Simulation summary

Ca2Pd (space group P-62m) | r²SCAN | energy above the hull (EAH) 37 meV atom⁻¹ | E$_{coh}$ per atom 3.26 eV/atom | N(E$_{F}$) 0.52 per eV per atom | γ$_{band}$ 3.66 mJ/(mol K²) | theoretical density 3.84 g cm⁻³
orthorhombic Ti$_{6}$MnFe$_{5}$ (space group Immm, no. 71) | r²SCAN | energy above the hull (EAH) 0.0 meV atom⁻¹ | E$_{coh}$ per atom 4.77 eV/atom | N(E$_{F}$) 0.22 per eV per atom | γ$_{band}$ 6.4 mJ/(mol K²) | theoretical density 6.76 g cm⁻³
tetragonal V$_{5}$W$_{4}$Pd (space group P4/mmm, no. 123) | r²SCAN | energy above the hull (EAH) 44 meV atom⁻¹ | E$_{coh}$ per atom 6.01 eV/atom | N(E$_{F}$) 0.80 per eV per atom | γ$_{band}$ 18.9 mJ/(mol K²) | theoretical density 12.58 g cm⁻³ | formation enthalpy with spin-orbit coupling -0.070 eV/atom
orthorhombic Ba$_{2}$Zn$_{3}$In (space group Fmmm, no. 69) | r²SCAN | energy above the hull (EAH) 72 meV atom⁻¹ | E$_{coh}$ per atom 2.10 eV/atom | N(E$_{F}$) 0.89 per eV per atom | γ$_{band}$ 12.54 mJ/(mol K²) | theoretical density 5.33 g cm⁻³